DFT results

When S₂SeSiTl₂ [P1̄] is calculated with r²SCAN+rVV10, the hole effective mass at 5° from the a axis is 0.31 m0, the effective hole mass at 20 degrees from the direction perpendicular to the a–c plane is 2.7 m0 and the hole mass along an axis tilted 18° from [011̄] is 3.4 m0.
We ran r²SCAN+rVV10 on CdTcCl6 [P-31m] and found that its m_h (∥ ab) is 4.5 m0 and its m_h* along c is 4.9 m0.
When CrCuGaO₄ [P4₁22] is calculated with r²SCAN+U, the m_h* along c is 4.3 m0.
When F₇IPb₄ [Cmcm] is calculated with DFT-r2SCAN, the m_h* along c is 0.62 m0 and the effective hole mass parallel to a is 0.73 m0.
We ran DFT-r2SCAN on O₆PbPtTe [P3̄1c] and found that its m_h (∥ ab) is 3.6 m0 and its m_h* along c is 1.5 m0.
When Br₄I₂K₂Ti [C2/m] is calculated with r²SCAN+rVV10, the valence-band hole effective mass at an angle of 12° to the reciprocal axis a* is 1.2 m0, the hole effective mass along b is 2.4 m0 and the m_h at 12° to [001] is 2.6 m0.
When O₄TiV [C2] is calculated with r²SCAN+U, the m_h at 2° to [001] is 1.5 m0, the hole effective mass along b is 2.1 m0 and the valence-band hole effective mass at an angle of 2° to the reciprocal axis a* is 4.7 m0.
When PaPr₂Rb₂Se₆ [C2/m] is calculated with r²SCAN+rVV10, the effective hole mass parallel to a is 37 m0.
We ran r²SCAN+U+rVV10 on GeI₆RbV [P312] and found that its m_h (∥ ab) is 1.6 m0 and its m_h* along c is 6.4 m0.
When F₈Mn₃Tl₂ [C2/m] is calculated with r²SCAN+U, the m_h* along c is 3.3 m0 and the hole effective mass along b is 5.9 m0.
We ran DFT-r2SCAN on HoKO₁₂P₄ [C2/c] and found that its m_h at 4° to [001] is 3.6 m0 and its valence-band hole effective mass at an angle of 4° to the reciprocal axis a* is 28 m0.
We ran r²SCAN+rVV10 on Ac₂I₂MgN₂ [I4/mmm] and found that its m_h (∥ ab) is 0.68 m0.
When C₄H₇N₅O₂ [P2₁/c] is calculated with r²SCAN+rVV10, the valence-band hole effective mass at an angle of 7° to the reciprocal axis a* is 4.1 m0, the hole effective mass along b is 9.1 m0 and the m_h at 7° to [001] is 28 m0.
We ran r²SCAN+U on CoCr₂GaO₆ [R3] and found that its m_h (∥ ab) is 7.3 m0 and its m_h* along c is 5.5 m0.
We ran DFT-r2SCAN on NaYGeO4 [Pnma] and found that its hole effective mass along b is 1.5 m0 and its m_h* along c is 4.8 m0.
We ran r²SCAN+rVV10 on SbSF [Pnma] and found that its m_h* along c is 0.80 m0, its hole effective mass along b is 2.4 m0 and its effective hole mass parallel to a is 2.4 m0.